Calculated properties

Crystal & Symmetry & System & Functional & Remark & Result \\
\hline
melt-quenched amorphous SnO$_{2}$-MgO-ZnO (molar ratio 75:16:9) & - & - & r²SCAN+rVV10 & a learned potential made the glass & mass density (ρ) 6.097 g/cm^3; E 125.592 GPa; average cation coordination number 5.606; bond length (mean) 2.059 Å; ΔE$_{f}$ -1.879 eV/atom \\
CrHfNbO6 & P42nm & - & r²SCAN+U & - & cell volume per atom 11 Å³/atom \\
SrCrVO$_{5}$ & C2/c, No. 15 & - & r²SCAN+U and HSE06 & - & frequency of the most intense IR-active phonon 594 cm^-1; IR intensity of the most intense mode 1959 km/mol; total integrated IR intensity 7780 km/mol; highest LO frequency of the IR-active modes 914 cm^-1 \\
Ca2RhIr4B4 & Fmmm & - & DFT (r2SCAN) & - & DOS(E$_{F}$) (with SOC) 0.39 per eV per atom; cohesive energy including spin-orbit coupling 6.12 eV/atom \\
NiPtSi$_{2}$ & Pmc2$_{1}$, No. 26 & - & SevenNet-l3i5 (machine-learned potential) & - & formation energy from the elements -0.6 eV/atom \\
D022 TaNi3 & I4/mmm & (100) surface, 5.4 Å film & hybrid DFT (HSE06) & - & density of states within about 0.2 eV of the Fermi energy 0.561 states/eV per atom \\
CaSn$_{2}$Sb & P4/mmm, No. 123 & -3% (001) biaxial strain & PET-OMat-S (machine-learned potential) & - & cell volume per atom 27 Å³/atom \\
KPbBr$_{3}$ & R3c, No. 161 & - & r²SCAN shifted to the HSE06 gap+SOC & - & refractive index perpendicular to the c axis at 589 nm 2.27; c-axis refractive index at 589 nm 2.23 \\